DFT results

PtSTe (P3m1) | PBE+D3(BJ) | unit cell volume (3 atoms): 60.09 Å³ | volume per atom: 20.03 Å³
Ni3Mn2GeO8 (R3m) | r²SCAN+U | cell volume V (hexagonal axes): 433.0 Å³ | number of atoms in the cell: 42 | volume per atom: 10.31 Å³